Calculated properties

r²SCAN gives CuInSn in No. 166 a conventional cell volume (hexagonal axes) of 384.6 Å³ and a number of formula units Z of 6.
r²SCAN predicts that Li3Sb in Fm-3m has a unit cell volume of 278.7 Å³ and a number of atoms in the cell of 16.
BLYP predicts that Heusler MnCo2Si in Fm-3m has a unit-cell volume (Z = 4) of 186.2 Å³ and a volume per atom of 11.63 Å³.
GGA-PBE gives La2ScYO6 in No. 123 a unit cell volume (Z = 1) of 148.3 Å³ and a volume per atom of 14.83 Å³.
r²SCAN+rVV10 predicts that Cu5O4F in No. 11 has a unit cell volume (20 atoms) of 244.0 Å³.
r²SCAN gives Ba2ZnN2 in No. 139 a volume of the conventional unit cell of 225.2 Å³ and a number of atoms in the cell of 10.
GGA-PBEsol predicts that HfZrCr4 in No. 216 has a conventional cell volume of 347.2 Å³ and a number of formula units Z of 4.
r²SCAN+D4 gives Re2C in No. 194 a unit cell volume (Z = 2) of 68.76 Å³ and a volume per atom of 11.46 Å³.
GGA-PBE predicts that Mg3Cd3Zn2O8 in No. 25 has a unit cell volume of 181.6 Å³, a number of formula units Z of 1 and a volume per atom of 11.35 Å³.
r²SCAN gives La3ZnAlO7 in No. 173 a cell volume V (24 atoms) of 333.6 Å³.
rVV10+U gives K2UO4 in No. 139 a unit cell volume of 254.5 Å³ and a number of atoms in the cell of 14.
r²SCAN gives CaNb2O4 in No. 57 a volume of the conventional unit cell of 352.0 Å³ and a number of formula units Z of 4.
DFT-LDA predicts that BiSb3SeS2Te3 in No. 8 has a conventional cell volume (Z = 2) of 556.6 Å³ and a volume per atom of 27.83 Å³.
GGA-PBEsol gives cubic BaTiO3 in Pm-3m a conventional cell volume of 62.57 Å³, a number of atoms in the cell of 5 and a volume per atom of 12.51 Å³.
MACE-MPA-0 (machine-learned potential) predicts that Ge3SSe2 in No. 164 has a conventional cell volume (Z = 1) of 131.1 Å³.
HSE gives ZrAg5Sb in No. 123 a cell volume V of 146.4 Å³, a number of formula units Z of 1 and a volume per atom of 20.92 Å³.